Simulation summary

With r2SCAN+rVV10, we obtain for tetragonal germanium dioxide (100) deposited on orthorhombic lanthanum yttrium oxide (100) a work of separation of 1.65 J/m², a shortest distance across of 1.81 Å and an interface dipole of 2.62 eV. With r2SCAN+rVV10, we obtain for cubic LaMg₂(110) deposited on cubic dysprosium oxide (110) (remark: this method failed a lab check: work of separation) a work of separation of 1.40 J/m². Calculations on P-4m2 InGaAs2(112) [zincblende (110)] on Pnma SrSnO3(001), fit 2 with r2SCAN+rVV10 yield a work of separation of 1.30 J/m², a shortest distance across of 1.95 Å and an interface dipole of 1.02 eV. Calculations on orthorhombic ScAlN₂(010) [wurtzite (10-10)] deposited on tetragonal copper indium diselenide (110), lattice match 2 with r2SCAN+rVV10 yield a work of separation of 1.30 J/m², a shortest distance across of 1.89 Å and an interface dipole of -1.89 eV. Calculations on cubic silicon(100) deposited on hexagonal SrP(10-10) with r2SCAN+rVV10 yield a work of separation of 1.81 J/m², a shortest distance across of 2.26 Å and an interface dipole of 1.87 eV. Calculations on the interface between lead(001) and ilmenite-structured magnesium titanate (0001) with r2SCAN+rVV10 (remark: this method failed a lab check: a work of adhesion's change between two substrates) yield a work of separation of 0.49 J/m², a work of adhesion (at most twice the metal's surface energy) of 0.49 J/m² and a contact angle of 87 degrees. With r2SCAN+rVV10, we obtain for cubic LaPd₃(111) deposited on cubic PrMg₂(111) a work of separation of 2.51 J/m², a shortest distance across of 2.81 Å and a contact potential of 0.450 eV. Calculations on Pnma YAlO3(100) on Pm-3m BaSnO3(110) with r2SCAN+rVV10 yield a work of separation of 2.03 J/m², a shortest distance across of 1.79 Å and an interface dipole of 0.447 eV. Calculations on trigonal calcium magnesium nitride (10-11) deposited on rhombohedral cadmium cyanamide (01-12) with r2SCAN+rVV10 yield a work of separation of 1.05 J/m², a shortest distance across of 2.16 Å and an interface dipole of -1.09 eV. Calculations on Fm-3m Au(110) on Fm-3m Rb2SnCl6(110) with r2SCAN+rVV10 (remark: this method failed a lab check: work of separation) yield a work of separation of 0.292 J/m². With r2SCAN+rVV10, we obtain for cubic iridium(111) deposited on hexagonal Y₅Si₃(0001) a work of separation of 4.38 J/m², a shortest distance across of 2.32 Å and a contact potential of 1.83 eV. With r2SCAN+rVV10, we obtain for orthorhombic bismuth tantalate (010) deposited on cubic magnesium aluminate (111) a work of separation of 2.76 J/m², a shortest distance across of 1.69 Å and an interface dipole of 1.38 eV. Calculations on cubic silver(111) deposited on hexagonal gallium(II) sulfide (0001) with r2SCAN+rVV10 (remark: this method failed a lab check: work of separation) yield a work of separation of 0.492 J/m². With r2SCAN+rVV10, we obtain for monoclinic vanadium pentoxide (001) deposited on tetragonal magnesium germanium arsenide (100) a work of separation of 1.06 J/m², a shortest distance across of 1.94 Å and an interface dipole of 2.69 eV. With r2SCAN+rVV10, we obtain for titanium dioxide (112) [I4₁/amd] deposited on orthorhombic La₃TaO₇(100) a work of separation of 0.462 J/m², a shortest distance across of 2.70 Å and an interface dipole of 2.05 eV. With r2SCAN+rVV10, we obtain for cubic platinum(111) deposited on trigonal titanium ditelluride (0001) a work of separation of 1.48 J/m², a shortest distance across of 2.56 Å and a contact potential of 0.842 eV. With r2SCAN+rVV10, we obtain for titanium disilicide (001) [Cmcm] deposited on hexagonal Ta₂GaC(0001) a work of separation of 4.60 J/m², a shortest distance across of 2.57 Å and a contact potential of -0.56 eV. With r2SCAN+rVV10, we obtain for cubic copper tantalum sulfide (110) deposited on cubic gadolinium oxide (110) a work of separation of 1.18 J/m², a shortest distance across of 1.84 Å and an interface dipole of 2.85 eV. Calculations on R-3m AgInO2(01-12) on Fm-3m SrS(100) with r2SCAN+rVV10 yield a work of separation of 0.746 J/m², a shortest distance across of 2.43 Å and an interface dipole of 0.762 eV. With r2SCAN+rVV10, we obtain for tetragonal titanium aluminide (101) deposited on monoclinic tin niobate (100) (remark: this method failed a lab check: work of separation) a work of separation of 1.02 J/m². With r2SCAN+rVV10, we obtain for Pnma Ni2Si(101) on Pmmn TaNi3(100) a work of separation of 4.48 J/m², a shortest distance across of 2.19 Å and a contact potential of 0.07 eV. Calculations on the interface between rhodium(001) and TiO2-terminated cubic perovskite-structured strontium titanate (001) with r2SCAN+rVV10 (remark: this method failed a lab check: a work of adhesion's change between two substrates) yield a work of separation of 1.79 J/m², a work of adhesion (at most twice the metal's surface energy) of 1.79 J/m² and a contact angle of 115 degrees. With r2SCAN+rVV10, we obtain for rhombohedral cadmium chloride (0001) deposited on tetragonal Ag₂BaGeS₄(100) a work of separation of 0.188 J/m², a shortest distance across of 3.35 Å and an interface dipole of -0.267 eV. With r2SCAN+rVV10, we obtain for trigonal BaMg₂Bi₂(10-11) deposited on cubic Ca₃PN(100) a work of separation of 1.03 J/m², a shortest distance across of 2.02 Å and an interface dipole of 0.78 eV. With r2SCAN+rVV10, we obtain for hexagonal pentatitanium trisilicide (10-10) deposited on triclinic HZO(001) [baddeleyite (001)] (remark: this method failed a lab check: work of separation) a work of separation of 2.49 J/m². With r2SCAN+rVV10, we obtain for orthorhombic Pd₂B(010) deposited on orthorhombic yttrium scandate (001) (remark: this method failed a lab check: work of separation) a work of separation of 1.46 J/m². Calculations on trigonal platinum disulfide (0001) deposited on rhombohedral alumina(0001) with r2SCAN+rVV10 yield a work of separation of 0.493 J/m², a shortest distance across of 2.56 Å and an interface dipole of -0.345 eV. With r2SCAN+rVV10, we obtain for cubic hafnium oxide (110) deposited on orthorhombic Sr₃GeO(100) a work of separation of 1.22 J/m², a shortest distance across of 2.46 Å and an interface dipole of 0.182 eV. With r2SCAN+rVV10, we obtain for F-43m BeTe(110) on F-43m SiGe(110), fit 2 a work of separation of 1.13 J/m², a shortest distance across of 2.23 Å and an interface dipole of -0.49 eV. With r2SCAN+rVV10, we obtain for cubic iron(100) deposited on cubic sodium fluoride (100) (remark: this method failed a lab check: work of separation) a work of separation of 0.364 J/m². Calculations on orthorhombic iron diarsenide (101) deposited on tetragonal AlInP₂(100) [zincblende (110)] with r2SCAN+rVV10 yield a work of separation of 1.67 J/m², a shortest distance across of 2.33 Å and an interface dipole of -0.249 eV. Calculations on the interface between platinum(001) and zirconia(111) (baddeleyite type) with r2SCAN+rVV10 (remark: this method failed a lab check: a work of adhesion's change between two substrates) yield a work of separation of 1.35 J/m², a work of adhesion (at most twice the metal's surface energy) of 1.35 J/m² and a contact angle of 117 degrees.